First-principles data

- MgZnSe2 (space group I-42d, #122), Se self-interstitial: hybrid DFT (HSE06) (remark: further charges may be stable) charge-state transition level (+2/0) referenced to the VBM 0.32 eV, charge-state transition level (+2/0) under the CBM 2.74 eV
- molybdenum trioxide (space group P63/m, #176), O vacancy, Wyckoff site 6h, x = 0.01, y = 0.28, z = 0.25: r2SCAN with HSE06 band edges (remark: further charges may be stable) charge-state transition level (+2/+1) referenced to the VBM 1.97 eV, charge-state transition level (+2/+1) under the CBM 2.35 eV
- strontium titanate (space group R-3c, #167), substitutional Nb impurity at the Ti site: hybrid DFT (HSE06) (remark: By its imaginary polar vibration the perfect crystal would distort at 0 K, and these numbers are for the undistorted form) charge-state transition level (+1/0) referenced to the VBM 3.40 eV, charge-state transition level (+1/0) under the CBM 0.00 eV
- chalcopyrite InGaP2, P vacancy: r2SCAN with HSE06 band edges charge-state transition level (+1/0) referenced to the VBM 1.31 eV, charge-state transition level (+1/0) under the CBM 0.66 eV, charge-state transition level (0/-1) referenced to the VBM 1.34 eV, charge-state transition level (0/-1) under the CBM 0.62 eV, charge-state transition level (-1/-2) referenced to the VBM 1.75 eV, charge-state transition level (-1/-2) under the CBM 0.22 eV
- aluminum selenide (space group Cc, #9), Se on the Al site, 4a site at (0.03, 0.25, 0.5): DD-RSH-CAM charge-state transition level (+3/+1) referenced to the VBM 0.64 eV, charge-state transition level (+3/+1) under the CBM 2.83 eV, charge-state transition level (+1/0) referenced to the VBM 0.78 eV, charge-state transition level (+1/0) under the CBM 2.69 eV, charge-state transition level (0/-1) referenced to the VBM 1.02 eV, charge-state transition level (0/-1) under the CBM 2.44 eV
- Ca4Ta2O9 (space group P21/c, #14), substitutional Li impurity at the Ca site, on the 4e position, fractional coordinates 0.38, 0.02, 0.07: DD-RSH-CAM charge-state transition level (+1/0) referenced to the VBM 1.95 eV, charge-state transition level (+1/0) under the CBM 5.09 eV, charge-state transition level (0/-1) referenced to the VBM 2.08 eV, charge-state transition level (0/-1) under the CBM 4.97 eV
- NaCdAs (space group Pnma, #62), substitutional In impurity at the Cd site: hybrid DFT (HSE06) charge-state transition level (+1/0) referenced to the VBM 0.23 eV, charge-state transition level (+1/0) under the CBM 0.00 eV
- CdZnSi2P4 (space group I-4, #82), substitutional Li impurity at the Cd site: hybrid DFT (HSE06) charge-state transition level (0/-1) referenced to the VBM 0.04 eV, charge-state transition level (0/-1) under the CBM 2.09 eV